Simulation summary

Ni6Si2B (P-62m, No. 189) was studied in r²SCAN, where its bulk modulus equals 235 GPa. Within r2SCAN+rVV10, YOF(0001) on top of Bi2Te3(0001) is found to have a work of separation of 0.23 J/m², a shortest distance across of 3.16 Å and an interface dipole of -0.06 eV.